## TiNb₂In intermetallic [P4/mmm]
r²SCAN results
R at λ = 450 nm: 57 %
R at λ = 550 nm: 57 %
R at λ = 633 nm: 58 %
R at λ = 650 nm: 58 %

## D023 TiAl₃
r²SCAN results
R at λ = 450 nm: 51 %
R at λ = 550 nm: 58 %
R at λ = 633 nm: 58 %
R at λ = 650 nm: 58 %

## Ba2IrPtN [P4/mmm]
r2SCAN+rVV10 results
R at λ = 450 nm: 44 %
R at λ = 550 nm: 45 %
R at λ = 633 nm: 46 %
R at λ = 650 nm: 46 %

## Nb₂Rh₂In intermetallic [P4/mbm]
r²SCAN results
R at λ = 450 nm: 54 %
R at λ = 550 nm: 58 %
R at λ = 633 nm: 58 %
R at λ = 650 nm: 58 %

## Ca₆Sn₂NS [Fm3̄m]
r2SCAN+rVV10 results
R at λ = 450 nm: 31 %
R at λ = 550 nm: 37 %
R at λ = 633 nm: 32 %
R at λ = 650 nm: 30 %